First-principles data

Compound, Symmetry, Method, Result
GaIn6P6Sb, #160, GGA-PBEsol, cell volume (hexagonal axes) 1086 Å³; number of atoms in the cell 42
Pb4CsAs3, #123, LDA, cell volume (8 atoms) 252.3 Å³
In8P4As3Sb, #156, HSE, cell volume (16 atoms) 444.3 Å³
Ag2TeBr6, #148, r2SCAN+D3(BJ), "cell volume (hexagonal axes, Z = 3) 790.1 Å³"
B1 calcium monoselenide, -, r²SCAN, cell volume (Z = 4) 209.9 Å³
Al6ZrHf, #107, PET-OMat-S (machine-learned potential), cell volume (16 atoms) 276.8 Å³
SnLaBr5, #11, r2SCAN+rVV10, cell volume (Z = 2) 464.0 Å³
Tl3Ag3TeSe5, #8, GGA-PBEsol, cell volume (Z = 2) 559.9 Å³